r²SCAN+rVV10 shifted to the HSE06 gap run on KCu2OsBr8 (No. 2) finished: refractive index at long wavelengths = 2.72, electronic permittivity = 7.40, refractive index at 589 nm = 1.88, birefringence at long wavelengths = 1.223, birefringence at 589 nm = 0.816, onset of direct absorption at 1 per μm = 0.89 eV
DFT (r2SCAN) run on MnPtZn4 (No. 11) finished: calculated band gap with spin-orbit coupling = 0.00 eV
DFT (r2SCAN) run on YPu3O8 (No. 166) finished: density = 10.21 g/cm³
HSE06 with spin–orbit coupling run on AlSbO4 (No. 65), electron transport finished: Seebeck coefficient at 600 K (doping 1e+18 per cm³) = -437 μV/K, Seebeck coefficient at 600 K (doping 1e+19 per cm³) = -244 μV/K, Seebeck coefficient at 600 K (doping 1e+20 per cm³) = -88 μV/K